Calculated properties

tetragonal Na3CuTa4O12 (sodium copper tantalum oxide) (P42/nmc, No. 137), (112) slab | r²SCAN (remark: perhaps lowered by a distortion) | E_surf: 1.39 J/m²
K4MnCl6 (R-3c), (02-21) surface | r²SCAN+U+rVV10 | E_surf: 0.33 J/m²
tetragonal CaNi2P2 (calcium nickel phosphide) (I4/mmm, No. 139), (103) slab, outermost layer Ni, subsurface P | r²SCAN | E_surf: 0.96 J/m²
cubic ZrO2 (zirconium oxide) (Pa-3, No. 205), (221) slab | r²SCAN (remark: perhaps lowered by a distortion) | E_surf: 1.06 J/m²; vs measured: ZrO2 (monoclinic, P21/c): mean surface energy 2.9 J/m² (surface enthalpy, hydrated surface, averaged over facets, calorimetry on nanoparticles)
hexagonal Sc4C2SbTe(11-20) slab (P-6m2, No. 187), slab thickness = 6.9 Å | r²SCAN | E_surf: 1.10 J/m²
corundum-type In2O3(11-20) slab (R-3c, No. 167), slab thickness = 11.0 Å | DFT-LDA (remark: doubtful: it includes the strain energy of another functional's geometry) | E_surf: 1.56 J/m²
CoV (Pm-3m), (110) surface, 10.1 Å film | SevenNet-l3i5 (machine-learned potential) | E_surf: 2.50 J/m²
CuAlTe2 (I-42d), (101) surface | r²SCAN+rVV10 | E_surf: 0.56 J/m²
monoclinic Sc-Cu compound Sc5Cu2(310) slab (C2/c, No. 15) | r²SCAN | E_surf: 1.46 J/m²
orthorhombic Sn4GePI(013) slab (Fdd2, No. 43) | r²SCAN | E_surf: 0.32 J/m²
ullmannite-type IrSbSe(110) slab (P213, No. 198) | r²SCAN | E_surf: 1.53 J/m²
hexagonal SrAs2O6(11-24) slab (P63/mcm, No. 193) | r²SCAN | E_surf: 0.82 J/m²
Ba3MgIr2O9 (P63/mmc), (10-10) surface | r²SCAN | E_surf: 0.98 J/m²
tetragonal AcCuSb2 (actinium copper antimonide) (I4/mmm, No. 139), (101) slab | GGA-PBEsol | E_surf: 0.82 J/m²
cubic NaRh4As12 (sodium rhodium arsenide) (Im-3, No. 204), (100) slab | GGA-PBEsol | E_surf: 0.96 J/m²
Sr(BF4)3 (P63/m), (10-10) surface, ending in half a plane of F over half a plane of F and B | r²SCAN (remark: The work function lies outside the usual range, so it may be wrong) | E_surf: 0.10 J/m²
LaYCo2 (Amm2), (010) surface, 8.0 Å film | GGA-PBEsol | E_surf: 1.28 J/m²
triclinic InZn4AsSe4(03-1) slab (P1, No. 1) | r²SCAN+rVV10 | E_surf: 0.64 J/m²
WC-type ZrSe(20-21) slab | r²SCAN | E_surf: 1.53 J/m²
rhombohedral CaBi2Te4 (calcium bismuth telluride) (R-3m, No. 166), (0001) slab | r²SCAN | E_surf: 0.04 J/m²
rhombohedral Ba9Pd6N2 (barium palladium nitride) (R-3, No. 148), (10-11) slab | r²SCAN | E_surf: 0.54 J/m²
trigonal ordered Sc4.5Al1.5N(10-10) slab (P-3m1, No. 164), outermost layer a half-occupied layer of ScAl, subsurface 2 Sc | r²SCAN | E_surf: 1.53 J/m²
Lu3Al (P63/mmc), (11-20) surface | r²SCAN | E_surf: 1.32 J/m²
tetragonal Sr-Zn-In compound Sr4ZnIn(110) slab (P4/mmm, No. 123), slab thickness = 11.2 Å | GGA-PBEsol | E_surf: 0.49 J/m²